DFT results

Pb₂BiTaO₆ (P4/mmm, no. 123) by r2SCAN+rVV10 -> volume of the conventional unit cell 150.6 Å³, number of formula units Z 1
SiSn (P6₃mc, no. 186) by SevenNet-0 (machine-learned potential) -> volume of the conventional unit cell 110.8 Å³, number of formula units Z 2
InAlPAs (Cm) by r²SCAN -> volume of the conventional unit cell 580.6 Å³, number of atoms in the cell 24
TbH₂Br (R3̄m, no. 166) by r2SCAN+rVV10 -> volume of the conventional unit cell (hexagonal axes, 24 atoms) 377.3 Å³
YCu3Al2 (Cmmm) by r²SCAN -> volume of the conventional unit cell (Z = 2) 187.9 Å³
MoSiGe (P3₂12, no. 153) by GGA-PBEsol -> volume of the conventional unit cell (9 atoms) 126.1 Å³
Cs₃MgInSn₃ (P2₁/m, no. 11) by r2SCANh -> volume of the conventional unit cell 745.3 Å³, number of formula units Z 2, volume per atom 46.58 Å³
La₃In₄Si (I4/mcm, no. 140) by r²SCAN -> volume of the conventional unit cell 912.3 Å³, number of atoms in the cell 32